Computed values

CrKO$_{2}$ [R$\bar{3}$m] by r2SCAN+U -> spacing between the uppermost valence band and the next one of like spin 0.22 eV
Ba2Eu(AsO4)2 [R-3m] by DFT-r2SCAN -> average Bader volume per Ba atom 22.1 Å³, average Bader volume per Eu atom 19.4 Å³, average Bader volume per As atom 7.6 Å³, average Bader volume per O atom 15.0 Å³
Mo$_{x}$W$_{1-x}$S$_{2}$ (x = 0.5)/ZrS$_{2}$ van der Waals heterostructure by r2SCAN+rVV10 with HSE06 band edges (remark: this method failed a lab check: barrier for holes) -> VBO (ZrS$_{2}$ relative to Mo$_{0.5}$W$_{0.5}$S$_{2}$) -0.890 eV
SrKSi$_{2}$O$_{6}$ [Fm$\bar{3}$m] by DFT-r2SCAN -> signed spin polarisation of the current (majority +, minority −) 0.00 %, smallest principal value of the plasma frequency tensor 2.61 eV, max. eigenvalue of the ω$_{p}$ tensor 2.61 eV, bulk resistivity times mean free path, ρ$_{0λ}$ 18.8 10⁻¹⁶ Ω m², (ρλ)_min (best transport axis) 18.8 10⁻¹⁶ Ω m², resistivity × electron MFP, worst axis 18.8 10⁻¹⁶ Ω m²
AuSbF6 [P-1] by DFT-r2SCAN -> mean Bader charge on gold atoms 0.75 e, mean Bader charge on antimony atoms 3.39 e, mean Bader charge on fluorine atoms -0.69 e
Zr$_{3}$PtS$_{6}$Se$_{2}$ [R$\bar{3}$m], uniaxial strain ∥ [0001]: +1.6%, transverse dimensions constant by TASK -> calculated minimum direct band gap 1.136 eV
Ni$_{2}$SrTl$_{3}$F$_{9}$ [P$\bar{3}$m1] by r2SCAN+U -> m$_{e}$* 0.57 m_e
In$_{8}$IrLa$_{2}$ [P4/mmm] by DFT-r2SCAN -> compression modulus 67 GPa
BeSiN$_{2}$(010) (Pna2$_{1}$)/HfO$_{2}$(100) (P4$_{2}$/nmc) interface by r2SCAN+rVV10 -> work of separation 2.03 J m-2, minimum atom–atom distance between film and substrate 1.65 angstrom, interface dipole (ID) 1.87 eV
FeMn$_{2}$As$_{2}$ [Ibam] by DFT-r2SCAN -> formation energy -0.3 eV atom⁻¹
wurtzite GaN [P6$_{3}$mc], N-site S paired with Ga-site Si by DFT-r2SCAN -> lowest energy found relative to the nearest-neighbour configuration for defects 3.23 Å apart in charge state +2 -0.16 eV, lowest energy found relative to the nearest-neighbour configuration for defects 3.73 Å apart in charge state +2 -0.34 eV, lowest energy found relative to the nearest-neighbour configuration for defects 3.74 Å apart in charge state +2 -0.37 eV, lowest energy found relative to the nearest-neighbour configuration for defects 4.54 Å apart in charge state +2 -0.48 eV
Al$_{3}$CrZr$_{2}$ [P6$_{3}$/mmc] by DFT-r2SCAN -> optical absorption per unit volume of a small spherical particle in water between 400 and 700 nm 13 μm²/μm³, optical absorption per unit volume of a small spherical particle in water between 700 and 1350 nm 4.0 μm²/μm³
In$_{2}$NiIrMg$_{4}$ [P$\bar{6}$m2], Mg-site Cd (next to 3 In, 3 Ir, 4 Mg and 1 Ni), substituted fraction x = 1/16 by DFT-r2SCAN -> DOS near E$_{F}$ (about ±0.4 eV) 0.443 states/eV per atom
Sn$_{3}$S$_{2}$SeTe$_{3}$ [R3] by rVV10 -> elastic constant C$_{33}$ 26.65 GPa, elastic constant C$_{44}$ 6.45 GPa, Poisson's ratio (Voigt–Reuss–Hill average) 0.381
ZnCaPF [P4/nmm], absolute temperature 600 K by DFT-r2SCAN -> Λ$_{median}$ of heat-carrying phonons 8.5 nm, median speed of heat-carrying phonons 2.6 km s⁻¹, median phonon lifetime (heat-carrying modes) 3.4 ps
Ag$_{2}$W$_{2}$NbTi$_{3}$ [Pmm2], P = 3 GPa by DFT-r2SCAN -> DOS near E$_{F}$ (about ±0.2 eV) 0.923 states/eV per atom